Calculated properties

* orthorhombic calcium chromite (CaCr2O4) (Pnma): r2SCAN+U rms displacement at 298 K (O, a) 0.065 Å, rms displacement at 298 K (O, b) 0.062 Å, rms displacement at 298 K (O, c) 0.065 Å
* β-HfNBr (R-3m): r2SCAN+rVV10 rms displacement at 298 K (Hf, c) 0.072 Å, rms displacement at 298 K (Hf, perpendicular to c) 0.061 Å, rms displacement at 298 K (N, c) 0.077 Å, rms displacement at 298 K (N, perpendicular to c) 0.070 Å, rms displacement at 298 K (Br, c) 0.084 Å, rms displacement at 298 K (Br, perpendicular to c) 0.089 Å
* TmBi2O4I (P4/mmm): r2SCAN rms displacement at 298 K (I, c) 0.132 Å, rms displacement at 298 K (I, perpendicular to c) 0.104 Å
* Ba2HfMoO6 (I4/mmm): r2SCAN+U rms displacement at 298 K (Ba, c) 0.076 Å, rms displacement at 298 K (Ba, perpendicular to c) 0.078 Å, rms displacement at 298 K (Hf, c) 0.053 Å, rms displacement at 298 K (Hf, perpendicular to c) 0.053 Å, rms displacement at 298 K (Mo, c) 0.049 Å, rms displacement at 298 K (Mo, perpendicular to c) 0.051 Å
* trigonal CaCd2P2 (P-3m1): r2SCAN rms displacement at 298 K (Ca, c) 0.102 Å, rms displacement at 298 K (Ca, perpendicular to c) 0.103 Å, rms displacement at 298 K (Cd, c) 0.114 Å, rms displacement at 298 K (Cd, perpendicular to c) 0.101 Å, rms displacement at 298 K (P, c) 0.097 Å, rms displacement at 298 K (P, perpendicular to c) 0.087 Å
* FeCrIrO6 (P-31c): r2SCAN+U rms displacement at 298 K (Fe, c) 0.071 Å, rms displacement at 298 K (Fe, perpendicular to c) 0.071 Å, rms displacement at 298 K (Cr, c) 0.065 Å, rms displacement at 298 K (Cr, perpendicular to c) 0.063 Å, rms displacement at 298 K (Ir, c) 0.055 Å, rms displacement at 298 K (Ir, perpendicular to c) 0.053 Å
* orthorhombic SiSeS (Cmmm): r2SCAN+rVV10 rms displacement at 298 K (S, a) 0.141 Å, rms displacement at 298 K (S, b) 0.147 Å, rms displacement at 298 K (S, c) 0.139 Å
* monoclinic Sn2OF5 (C2/m): r2SCAN rms displacement at 298 K (Sn, a) 0.090 Å, rms displacement at 298 K (Sn, b) 0.084 Å, rms displacement at 298 K (Sn, c) 0.095 Å, rms displacement at 298 K (O, a) 0.104 Å, rms displacement at 298 K (O, b) 0.069 Å, rms displacement at 298 K (O, c) 0.096 Å
* MgCd2O3 (Cmc21): r2SCAN rms displacement at 298 K (O, a) 0.095 Å, rms displacement at 298 K (O, b) 0.097 Å, rms displacement at 298 K (O, c) 0.113 Å
* monoclinic LaSc3S6 (P21/m): r2SCAN rms displacement at 298 K (La, a) 0.083 Å, rms displacement at 298 K (La, b) 0.069 Å, rms displacement at 298 K (La, c) 0.080 Å, rms displacement at 298 K (Sc, a) 0.092 Å, rms displacement at 298 K (Sc, b) 0.085 Å, rms displacement at 298 K (Sc, c) 0.089 Å
* triclinic BaAuF6 (P-1): r2SCAN rms displacement at 298 K (Ba, a) 0.096 Å, rms displacement at 298 K (Ba, b) 0.106 Å, rms displacement at 298 K (Ba, c) 0.106 Å, rms displacement at 298 K (Au, a) 0.087 Å, rms displacement at 298 K (Au, b) 0.091 Å, rms displacement at 298 K (Au, c) 0.091 Å
* monoclinic PrEr3S6 (P21/m): r2SCAN rms displacement at 298 K (S, a) 0.085 Å, rms displacement at 298 K (S, b) 0.085 Å, rms displacement at 298 K (S, c) 0.084 Å